Calculated properties

Cu2SiTe3 (Cc) by DFT-r2SCAN → cell volume (24 atoms) 623.7 Å³, volume per atom 25.99 Å³
rock-salt AgF (Fm-3m) by DFT-PBE → cell volume 127.1 Å³, number of formula units Z 4, volume per atom 15.89 Å³
Sn8PtPd3 (Pm-3m) by DFT-PBEsol → cell volume 269.2 Å³, number of atoms in the cell 12
InSbSe2 (P4/mmm) by DFT-HSE06 → cell volume (4 atoms) 102.6 Å³
WMoV3 (Cmcm) by DFT-PBEsol → cell volume (20 atoms) 277.4 Å³
PtTa (P4/nmm) by LAK → cell volume (4 atoms) 69.22 Å³, volume per atom 17.30 Å³
willemite-II Si3N4 (I-43d) by PET-OMat-S (machine-learned potential) → cell volume 273.4 Å³, number of atoms in the cell 28, volume per atom 9.763 Å³
C2H4N3S2Cl (P-1) by r²SCAN+D4 → cell volume (Z = 2) 309.8 Å³
AlGaIn2As4 (P3m1) by DFT-HSE06 → cell volume 205.3 Å³, number of formula units Z 1
MoGa4Cd3O12 (Ia-3) by DFT-r2SCAN → cell volume 1883 Å³, number of formula units Z 8
GaNi (R-3m) by DFT-PBEsol → cell volume (hexagonal axes) 71.16 Å³, number of formula units Z 3
Mg3Mn2HgS6 (P3m1) by r²SCAN+rVV10 (remark: not the ground state) → cell volume (12 atoms) 273.9 Å³
GaBAs2 (P3m1) by TM → cell volume (4 atoms) 70.88 Å³
Nb2WAl (P4/mmm) by optPBE-vdW → cell volume (4 atoms) 68.51 Å³
MoLi6As3 (C2/m) by DFT-r2SCAN → cell volume 675.6 Å³, number of atoms in the cell 40
BiPbCu (F-43m) by PET-OMat-S (machine-learned potential) → cell volume 316.9 Å³, number of atoms in the cell 12
AuAgRbKCs2P2 (P1) by DFT-PBEsol → cell volume 247.8 Å³, number of atoms in the cell 8
Al8N2P4SbAs (Fmm2) by DFT-PBEsol → cell volume (Z = 4) 1177 Å³, volume per atom 18.39 Å³
VMn2O5 (Pnma) by r²SCAN+rVV10 → cell volume 382.1 Å³, number of formula units Z 4
NiAl2 (P-3m1) by DFT-PBE → cell volume 41.54 Å³, number of formula units Z 1
Ir3PtB3 (R-3) by DFT-r2SCAN → cell volume (hexagonal axes) 520.0 Å³, number of atoms in the cell 42
SnCs2Br4I2 (I4/mmm) by DFT-r2SCAN → cell volume 722.0 Å³, number of formula units Z 2, volume per atom 40.11 Å³
Pt2VSb3 (P6_3/mmc) by r²SCAN+rVV10 → cell volume 247.9 Å³, number of formula units Z 2, volume per atom 20.66 Å³
chalcopyrite lithium indium telluride by revPBE → cell volume (Z = 4) 561.5 Å³